Simulation summary

* ScPt5Ge (P4/mmm): r²SCAN+rVV10 unit-cell volume (Z = 1) 111.5 Å³
* Ti2NbSiC4 (Pm, #6): MACE-MPA-0 (machine-learned potential) (remark: doubtful: the cells may differ in a second way, such as a distortion that only some of them made, so their differences needn't come from the stated change) cell volume V (Z = 2) 186.3 Å³, volume per atom 11.64 Å³